Simulation summary

| compound | symmetry | system | functional | result |
|---|---|---|---|---|
| L12 Ti3Al | Pm-3m | - | PBEsol+DMFT | electronic heat capacity coefficient γ 11.548 mJ/(mol K²) |
| K2Be2F7 | C2/m, No. 12 | - | r2SCAN | energy above hull 69 meV/atom; cohesive energy 4.42 eV/atom; states at Fermi level 0.13 per eV per atom; unenhanced Sommerfeld coefficient 3.3 mJ/(mol K²); density 2.54 g/cm³ |
| SrSn2Bi2 | P2_1/m, No. 11 | - | r2SCAN+rVV10 | energy above hull 90 meV/atom; cohesive energy 3.14 eV/atom; states at Fermi level 0.36 per eV per atom; unenhanced Sommerfeld coefficient 4.25 mJ/(mol K²); density 7.84 g/cm³; formation energy with spin-orbit coupling -0.350 eV/atom |
| CaPt2Au4 | I4/mmm, No. 139 | - | r2SCAN | energy above hull 39 meV/atom; cohesive energy 4.28 eV/atom; states at Fermi level 0.38 per eV per atom; unenhanced Sommerfeld coefficient 6.30 mJ/(mol K²); density 15.58 g/cm³; formation energy with spin-orbit coupling -0.404 eV/atom |
| La8Ag2In | C2/m | - | r2SCAN | energy above hull 33 meV/atom; cohesive energy 3.81 eV/atom; states at Fermi level 1.10 per eV per atom; unenhanced Sommerfeld coefficient 28.5 mJ/(mol K²); density 6.65 g/cm³ |
| LaAuPd2 | R3m, No. 160 | on the lattice of LaAuCu2 | PBEsol+DMFT | electronic heat capacity coefficient γ 3.912 mJ/(mol K²) |
| Ca2Mn2C3 | C2/m, No. 12 | - | PBEsol+DMFT at 600 K with a fixed double counting | magnetic ions' share of the states at the poorer edge of the gap by DMFT, taken as 0 if there is no gap or a wide band sets it 0.00 %; electronic heat capacity coefficient by DMFT 13.3 mJ/(mol K²) |
| CoPdSb2 | P-3m1 | - | PBEsol+DMFT | electronic heat capacity coefficient γ 7.556 mJ/(mol K²) |